Calculated properties

Calculations on BaAg$_5$ (F$\bar{4}$3m) with HISS yield a cell volume V (Z = 4) of 544.1 Å³. With B1WC, we obtain for K2CuAs (Cmcm) a volume of the unit cell of 436.0 Å³, a number of formula units Z of 4 and a volume per atom of 27.25 Å³. With DFT (r2SCAN), we obtain for VCu$_{63}$ (Fm$\bar{3}$m) a volume of the conventional unit cell of 2947 Å³ and a number of atoms in the cell of 256. With r2SCAN+D3, we obtain for Cs2CdSn3Se8 (P212121) a volume of the unit cell (56 atoms) of 1891 Å³. Calculations on Na$_2$HI (P4/mmm) with SCAN yield a unit cell volume of 109.1 Å³, a number of atoms in the cell of 4 and a volume per atom of 27.27 Å³. Calculations on Zr$_2$B (C2/m) with mBEEF yield a cell volume V (12 atoms) of 200.5 Å³ and a volume per atom of 16.71 Å³. With DFT (r2SCAN), we obtain for SrNiPtSi$_2$ (I$\bar{4}$m2) a unit cell volume of 175.6 Å³ and a number of atoms in the cell of 10. Calculations on Ba$_2$CoO$_3$ (C2/c) with PBE+U yield a unit-cell volume (48 atoms) of 850.1 Å³. Calculations on NaCuSe (P4/nmm) with DFT (PBEsol) yield a cell volume V of 110.5 Å³ and a number of formula units Z of 2. Calculations on In4S3Se3 (P2/m) with PBE+D3(BJ) yield a unit cell volume of 241.2 Å³, a number of formula units Z of 1 and a volume per atom of 24.12 Å³. With PET-MAD-S 1.6 (machine-learned potential), we obtain for Cd$_3$S$_2$Se (P2/m) a cell volume of 253.2 Å³ and a number of atoms in the cell of 12. With hybrid DFT (HSE06), we obtain for Cs2NaYCl6 (Fm-3m) a cell volume (40 atoms) of 1276 Å³ and a volume per atom of 31.89 Å³.